First-principles data

Within r²SCAN, HoPdGa (space group Pnma) is found to have a plasma energy in r2SCAN of 4.01 eV, a resistivity at 300 K of a square wire 8 nm wide in r2SCAN of 44.4 μΩ cm, a phonon-limited resistivity at 77 K by Ziman's formula in r2SCAN of 8.50 μΩ cm, a Drude lifetime of the electrons at 300 K in r2SCAN of 7.4 fs, a rise of the phonon-limited resistivity with temperature at 300 K in r2SCAN of 0.345 % per K and a ratio of the highest to the lowest resistivity by direction in r2SCAN of 1.91.